* Ag5La4Ca (P4/mmm, tetragonal): DFT-r2SCAN colour CIELAB (L*) 77, colour CIELAB (a*) -4, colour CIELAB (b*) 7, colour CIELAB (C*) 8
* AgAsS2 (Cc, monoclinic): DFT-r2SCAN electron density of states mass 1.0 m_e, effective density of conduction states at 300 K 2.5e+19 per cm³, distance to the next conduction band 0.91 eV, hole mass 0.89 m_e, hole density of states mass 1.1 m_e, effective density of valence states at 300 K 2.8e+19 per cm³